First-principles data

* silver chromium diselenide (R3m): r²SCAN electron mass (in the ab plane) 0.30 m_e, electron mass (along c) 0.35 m_e
* PbMnZrO5 (R32): r2SCAN+U+rVV10 formation energy -2.44 eV/atom
* SrLaMgTaO6 (Pc): r²SCAN formation energy -3.40 eV/atom
* rock-salt PbTe (Fm-3m), electrons: HSE06 + SOC Seebeck coefficient at 900 K (doping 1e+18 per cm³) -31 μV/K, Seebeck coefficient at 900 K (doping 1e+19 per cm³) -130 μV/K, Seebeck coefficient at 900 K (doping 1e+20 per cm³) -123 μV/K